Calculated properties

Task: estimate the r2SCAN meta-GGA result for tetragonal Hf₅TaRh₄ (P4/mmm, tetragonal).
Answer: real part of the dielectric constant at a wavelength of 633 nm -5.3 and dielectric loss factor ε″ at 633 nm wavelength 13

Q: What does PBEsol+DMFT give for substitutional Hf on the Ti site (HfTi) (site 2 of 2) in monoclinic Ba₂LaTi₃O₉ (P2/m, monoclinic) (site fraction 1/6)?
A: The largest local d moment surviving at long times in the paramagnet is 0.648 Bohr magnetons and the largest instantaneous d-electron local moment is 1.382 Bohr magnetons.

Q: What does GFN1-xTB (tight binding) give for cubic In₄As₃Bi (P-43m, cubic)?
A: The lowest optical phonon frequency at Γ (imaginary shown as negative) is 12.23 cm⁻¹.

Task: estimate the r2SCAN+rVV10 with HSE06 band edges result for substitutional Li on the Cd site (LiCd) in monoclinic ordered Mg₀.₅Cd₀.₅Te (Cm, monoclinic) (Wyckoff site 2a, (x, y, z) = (0.5, 0, 0.5), atomic chemical potentials minimizing the defect formation energy) (remark: further charges may be stable).
Answer: ΔEf(q = +1) with the Fermi energy at the VBM 1.31 eV, ΔEf(q = 0) with the Fermi energy at the VBM 1.15 eV and ΔEf(q = -1) with the Fermi energy at the VBM 1.40 eV

Q: What does r2SCAN meta-GGA give for triclinic Pb₁₆AuZr₁₅O₄₈ (P1, triclinic) (remark: the magnetic order is undecided)?
A: The total magnetic moment per atom is 0.01 μ_B/atom.

Q: What does r2SCAN+rVV10 give for monoclinic K₂RuBr₆ (C2/m, monoclinic)?
A: The formation energy is -1.13 eV atom⁻¹.

Q: What does PET-OMat-S (machine-learned potential) give for LuMn2Sn2 (I4/mmm) (remark: not the ground state)?
A: The bulk modulus is 62 GPa.

Task: estimate the r2SCAN meta-GGA result for tetragonal Sc₂TiZnC (P4/mmm, tetragonal).
Answer: Weiss temperature θW 26 K

Q: What does r2SCAN meta-GGA give for orthorhombic Ta₆Fe₅Rh (Immm, orthorhombic)?
A: The electric field gradient Vzz at Rh is -0.88 ×10²¹ V/m² and the asymmetry parameter of the electric field gradient at Rh is 0.48.

Q: What does r2SCAN meta-GGA give for orthorhombic W₂RhB₂ (Immm, orthorhombic)?
A: The density of states at the Fermi energy is 0.33 per eV per atom.

Task: estimate the r2SCAN meta-GGA result for monoclinic NaGaS₃ (P2₁, monoclinic).
Answer: energy separation between the two highest valence bands 0.04 eV

Task: estimate the r2SCAN+rVV10 result for orthorhombic BaPrCuTe₃ (Cmcm, orthorhombic).
Answer: energy separation between the two highest valence bands 0.00 eV

Task: estimate the r2SCAN meta-GGA result for orthorhombic Ti₃AuO (Cmcm, orthorhombic).
Answer: plasma energy 2.51 eV, vF,rms 2.34 ×10⁵ m/s, figure of merit ρ0λ 19.3 ×10⁻¹⁶ Ω m², lowest plasma frequency ωp 1.67 eV, largest principal value of ωp 3.37 eV and product of bulk resistivity and mean free path (ρ0λ) along the optimal axis 11.0 ×10⁻¹⁶ Ω m²

Task: estimate the HSE06 hybrid DFT result for SrSnP (P4/nmm).
Answer: lowest optical phonon frequency at Γ (imaginary shown as negative) 53.96 cm⁻¹

Q: What does r2SCAN meta-GGA give for orthorhombic Sr₂Pt₃In₅ (Cmc2₁, orthorhombic)?
A: The stiffness matrix element C44 is 23.5 GPa, the stiffness matrix element C55 is 37.9 GPa and the stiffness matrix element C66 is 27.0 GPa.

Task: estimate the r2SCAN meta-GGA result for rhombohedral Mg₂In₂Ga₁₅ (R-3m, rhombohedral).
Answer: ρλ figure of merit along the worst transport axis 14.0 ×10⁻¹⁶ Ω m²

Task: estimate the r2SCAN meta-GGA result for tetragonal Y₂Rh₅CuSi₂ (P4/mbm, tetragonal).
Answer: calculated VBM–CBM gap 0.00 eV

Q: What does r2SCAN + SOC give for hexagonal TbAuGe (P6₃mc, hexagonal) (remark: The undoped crystal's own electrons and holes change the coefficient by 10 μV/K or more up to 10²⁰ per cm³ at 300 K, up to 10²⁰ at 600 K and up to 10²⁰ at 900 K, and the second set's often at heavier doping and lower temperature too. Those values, of which some even have their sign reversed, hang on the overlap, and on giving electrons and holes the same relaxation time. r2SCAN can close a real gap. In the DFT code and without spin-orbit coupling, HSE06 gives these bands no gap)?
A: The intrinsic σ/τ along the a axis at room temperature is 35 ×10¹⁸ per Ω m s, the intrinsic σ/τ along the a axis at 600 K is 40 ×10¹⁸ per Ω m s, the intrinsic σ/τ along the a axis at 900 K is 47 ×10¹⁸ per Ω m s, the σcc/τ at zero doping and T = 300 K is 12 ×10¹⁸ per Ω m s, the σcc/τ at zero doping and T = 600 K is 16 ×10¹⁸ per Ω m s and the σcc/τ at zero doping and T = 900 K is 22 ×10¹⁸ per Ω m s.

Q: What does the study of a defect in DD-RSH-CAM (with r2SCAN's lattice and size correction) give for substitutional Cd on the Al site (CdAl) in monoclinic Ag₂Al₂SeS₃ (C2, monoclinic)?
A: The donor level below the CBM (DD-RSH-CAM) is 2.84 eV, the acceptor charge transition level (CTL) of the defect above EV in DD-RSH-CAM is 0.77 eV and the DD-RSH-CAM depth of the defect's deepest level from the nearer band edge is 0.77 eV.

Task: estimate the r2SCAN meta-GGA result for ZrCuAl (Imma).
Answer: average volume per atom 16.2 A^3/atom

Task: estimate the r2SCAN meta-GGA result for trigonal Ca₃La₂Mg₄ (P-3m1, trigonal).
Answer: magnetisation μ0M 0.048 T and DOS spin polarization at EF 7 %

Q: What does HSE06 hybrid DFT give for a (1 0 3) slab of tetragonal CsBa₂Cr₂F₁₁ (I4/mmm, tetragonal) (outermost layer a half-occupied layer of F, subsurface 2 F, from the bulk band edges)?
A: The CBM depth below vacuum is 1.76 eV.

Q: What does r2SCAN+U+rVV10 give for monoclinic tungsten(V) chloride (C2/m, monoclinic)?
A: The electron density-of-states effective mass is 4.9 m_0, the 300 K effective density of conduction-band states NC is 2.7e+20 cm^-3, the energy separation to the next conduction band of the same spin is 0.00 eV, the E_CBM(opposite spin) − E_CBM is 0.59 eV, the mh* is 21 m_0 and the hole DOS mass mdh is 9.6 m_0.

Task: estimate the r2SCAN meta-GGA result for Ta2Ir5RuGe4 (I4/mmm) (+2.4% biaxial strain in the (001) plane, other dimensions held).
Answer: DOS within ~0.4 eV of EF 0.522 states/eV per atom and average in-plane stress (tensile positive) 12.40 GPa